monoclinic strontium hypophosphite in C2/c, electrons in the conduction band by r²SCAN + SOC -> Seebeck coefficient α for a doping density of 1e+18/cm³ at 600 K -728 uV/K, Seebeck coefficient α for a doping density of 1e+19/cm³ at 600 K -530 uV/K, Seebeck coefficient α for a doping density of 1e+20/cm³ at 600 K -333 uV/K, Seebeck coefficient α for a doping density of 1e+21/cm³ at 600 K -151 uV/K
orthorhombic IrNiPd4 in Amm2 by r²SCAN -> electronic DOS in a window of about ±0.2 eV centered on the Fermi energy 1.063 states/eV per atom, spin polarization ratio near the Fermi energy -25.32 %, largest local magnetic moment (spin contribution) 1.180 μ_B
orthorhombic Ba3Pd2Sn7 in Cmmm by r²SCAN -> 5d-projected local density of states at the Fermi level per eV per barium atom 0.48, 4d-projected local density of states at the Fermi level per eV per palladium atom 0.27, 5s-projected local density of states at the Fermi level per eV per tin atom 0.067, 5p-projected local density of states at the Fermi level per eV per tin atom 0.55
orthorhombic CuGe2P3 in Imm2, neutral native P interstitial, calculated in a cell of 30 atoms by r²SCAN -> maximum host-atom displacement 0.802 angstrom
orthorhombic SrLuCuS3 in Cmcm by r²SCAN -> hole effective mass along the a axis 0.54 m_e, m*_h,∥c 1.3 m_e, hole effective mass along the b axis 2.4 m_e
Ca2MgAs2 in Cmc21 by r²SCAN and r²SCAN+rVV10 -> n_a 2.797, refractive index for light polarized along the b axis 2.791, n (E ∥ c) 2.778
orthorhombic Ba2TaO3N in Cmcm by r²SCAN shifted to the HSE06 gap -> theoretical E_onset − E_g 0.00 eV, lowest photon energy with direct absorption coefficient α_dir ≥ 10 μm⁻¹ 4.06 eV, ideal solar conversion efficiency of a 0.5 micron thick PV cell without phonon-assisted absorption 22.8 %
monoclinic lutetium metaphosphate in Cc by r²SCAN -> strongest IR peak position 1085 cm^-1, intensity of the strongest infrared line 1541 km/mol, infrared intensity sum 10846 km/mol, highest LO frequency of the IR-active modes 1332 cm^-1